{"compound": "Li3Ba2Mn3As5", "space_group": "#119", "method": "r2SCAN meta-GGA", "magnetic moment [μB per formula unit]": 13.0}
{"compound": "Li4PrZnSb3", "space_group": "#160", "method": "r2SCAN meta-GGA", "remark": "4f moments left out", "magnetic moment [μB per formula unit]": 0.00}
{"compound": "Fe2Pt4Pd3", "space_group": "C2/m", "method": "EV93", "magnetic moment [μB per formula unit]": 8.37}
{"compound": "Fe10CoNi", "space_group": "#2", "method": "DFT (PBEsol)", "remark": "doubtful: it relaxed to a cell whose proportions differ from the given one's by over 8%; another spin order may be lower", "magnetic moment [μB per formula unit]": 26.82}
{"compound": "SiB2O5", "space_group": "C2", "method": "r2SCAN+rVV10", "magnetic moment [μB per formula unit]": 0.00}
{"compound": "MgZr3Ni8", "space_group": "#160", "method": "r2SCAN meta-GGA", "magnetic moment [μB per formula unit]": 0.00}
{"compound": "Sr4PbTe4Se", "space_group": "#160", "method": "HSE06+D3", "magnetic moment [μB per formula unit]": 0.00}
{"compound": "NaSbO3", "space_group": "#70", "method": "HSE06 hybrid DFT", "magnetic moment [μB per formula unit]": 0.00}
{"compound": "Ni3Zn", "space_group": "#139", "method": "optB86b-vdW", "magnetic moment [μB per formula unit]": 1.02}
{"compound": "CsHg2Br4", "space_group": "P-1", "method": "r2SCAN+rVV10", "magnetic moment [μB per formula unit]": 0.00}
{"compound": "Ba2BiScO6", "space_group": "#225", "method": "r2SCAN+rVV10", "magnetic moment [μB per formula unit]": 0.00}
{"compound": "NaTlS", "space_group": "R-3m", "method": "r2SCAN+rVV10", "magnetic moment [μB per formula unit]": 0.00}